We ran DFT (r2SCAN) on Ho3Pd4Ge4 in Immm and found that its formation energy per atom is -0.96 eV/atom. We ran DFT (r2SCAN) on SrIr2 in P63/mmc and found that its formation energy per atom is -0.32 eV/atom.